We ran r2SCAN meta-GGA on Ta6MoW4Ru in Imm2 and found that its volume of the conventional unit cell (24 atoms) is 397.8 Å³ and its volume per atom is 16.57 Å³.

We ran WC on Fe3Sn in Fm-3m and found that its unit cell volume is 212.9 Å³, its number of atoms in the cell is 16 and its volume per atom is 13.30 Å³.

We ran r2SCAN meta-GGA on TaV2C in P4/nmm and found that its unit cell volume is 100.7 Å³ and its number of formula units Z is 2.

When Y2ZrN2 in R-3m is calculated with rVV10, the cell volume V (hexagonal axes) is 258.9 Å³ and the number of formula units Z is 3.

We ran PET-OMat-S (machine-learned potential) on TaPbSe2 in P-6m2 and found that its conventional cell volume (4 atoms) is 99.65 Å³ and its volume per atom is 24.91 Å³.

We ran rev-vdW-DF2 on HgGaCl4 in C2/m and found that its cell volume (24 atoms) is 718.1 Å³.

We ran MACE-MPA-0 (machine-learned potential) on B19 TiPt in Pmma and found that its unit-cell volume is 62.54 Å³, its number of atoms in the cell is 4 and its volume per atom is 15.64 Å³.

When Tl2Zr6N5 in R-3m is calculated with r2SCAN meta-GGA, the volume of the conventional unit cell (hexagonal axes) is 576.0 Å³, the number of atoms in the cell is 39 and the volume per atom is 14.77 Å³.

We ran r2SCAN+rVV10 on cubic CaSiO3 perovskite in Pm-3m and found that its conventional cell volume is 45.25 Å³ and its number of atoms in the cell is 5.

When Hf2TiN2 in R-3m is calculated with HSE06 hybrid DFT, the unit cell volume (hexagonal axes, Z = 3) is 193.6 Å³.

When Sr3Ir2O7 in P2/c is calculated with r2SCAN+rVV10, the volume of the unit cell is 314.4 Å³, the number of formula units Z is 2 and the volume per atom is 13.10 Å³.

We ran optPBE-vdW on Cu3ScIn2O6 in C2/m and found that its volume of the conventional unit cell is 335.9 Å³, its number of formula units Z is 2 and its volume per atom is 14.00 Å³.